{"compound": "BiMgO2F", "space_group": "No. 99", "system": "holes", "method": "r2SCAN with spin–orbit coupling", "maximum S²σ/τ at 300 K [×10¹⁰ W/(m K² s)]": 35, "maximum S²σ/τ at 600 K [×10¹⁰ W/(m K² s)]": 82, "maximum S²σ/τ at 900 K [×10¹⁰ W/(m K² s)]": 110}
{"compound": "NiAu2Sb6", "space_group": "P-31m", "method": "r2SCAN+rVV10", "ρλ product along the least favorable axis [×10⁻¹⁶ Ω m²]": 20.3}
{"compound": "Ta3VW2C3", "space_group": "No. 156", "method": "r2SCAN+rVV10", "E_f [eV per atom]": -0.44}
{"compound": "Sn2SiGe2", "space_group": "R3m", "method": "TM", "D(E) averaged from about 0.2 eV below to about 0.2 eV above EF [states/eV per atom]": 0.108}
{"compound": "Mg3Ag2Zn", "space_group": "No. 123", "method": "r²SCAN", "imaginary part of the interband dielectric function at 3 eV": 3.8, "imaginary part of the interband dielectric function at 5 eV": 1.8}
{"compound": "Ba2SnPbO6", "space_group": "No. 12", "method": "r²SCAN", "remark": "doubtful: the cell and its end members may not have kept one structure", "enthalpy of mixing ΔH_mix from the Imma end members BaPbO3 and BaSnO3 [meV atom⁻¹]": 7.901}
{"compound": "Ca2CuF6", "space_group": "No. 136", "method": "r²SCAN", "hydrostatic pressure coefficient of the energy gap [meV/GPa]": -1.9, "theoretical V(dE_g/dV) [eV]": 0.16, "theoretical hydrostatic deformation potential of the lowest direct gap (dE/d ln V) [eV]": 0.16, "fractional change in magnetic moment per fractional change in volume": 0.00, "modulus of hydrostatic compression [GPa]": 84.1}
{"compound": "Nd2Te4O11", "space_group": "No. 15", "method": "r²SCAN", "remark": "4f levels left out", "hydrostatic pressure coefficient of the energy gap [meV/GPa]": -25.0, "theoretical V(dE_g/dV) [eV]": 1.23, "modulus of hydrostatic compression [GPa]": 49.4}
{"compound": "SrFeAuP", "space_group": "No. 129", "method": "r²SCAN", "remark": "metallic, and in good metals electrons carry most of the heat", "Pugh's ratio B/G": 2.06, "longitudinal speed of sound [km/s]": 3.92, "speed of sound (transverse waves) [km/s]": 2.13, "average acoustic velocity [km/s]": 2.38, "TD [K]": 258, "glass limit of κ_lat [W m⁻¹ K⁻¹]": 0.61}
{"compound": "SrRh4As2", "space_group": "No. 136", "system": "(201) face", "method": "r²SCAN", "surface energy [J m⁻²]": 1.38}
{"compound": "tellurium", "space_group": "No. 148", "method": "r2SCAN and r2SCAN+rVV10", "optical dielectric constant": 31.7, "ε_ion": 20.1, "index of refraction": 5.63, "refractive index anisotropy (Δn)": 2.229, "sub-bandgap reflectance": 0.487, "αel [Å³ per formula unit]": 7.53, "experiment": "Te (P3121): electronic permittivity = 38 (along c, 298 K), refractive index = 4.8 (single crystal, at 10600 nm, light polarisation listed as parallel, [100] acoustic wave), size of the birefringence = 1.45 (single crystal)"}
{"compound": "Zr4NbN4", "space_group": "No. 87", "system": "(100) face, film 10.6 angstroms in thickness", "method": "GGA-PBEsol", "D(E) averaged from about 0.2 eV below to about 0.2 eV above EF [states/eV per atom]": 0.455}
{"compound": "KCuPu2S4", "space_group": "Cmcm", "method": "r²SCAN", "maximum integrated spin magnetization within an atomic sphere [Bohr magnetons]": 4.70}
{"compound": "PdNiCuIn", "space_group": "No. 119", "method": "DFT-LDA", "E_f [eV per atom]": -0.25}
{"compound": "KSc2F7", "space_group": "No. 65", "system": "Zn atom occupying a Sc lattice site, growth conditions giving the lowest defect formation energy", "method": "r2SCAN with HSE06 band edges", "remark": "further charges may be stable", "formation energy E_f of the defect with charge 0 for a Fermi level at the top of the valence band [eV]": 0.58, "formation energy E_f of the defect with charge -1 for a Fermi level at the top of the valence band [eV]": 3.57}
{"compound": "SrCr2B6", "space_group": "No. 71", "method": "r²SCAN", "B–B nearest-neighbor distance [Å]": 1.78, "minimum Cr–B interatomic distance [Å]": 2.18, "minimum Sr–B interatomic distance [Å]": 2.90}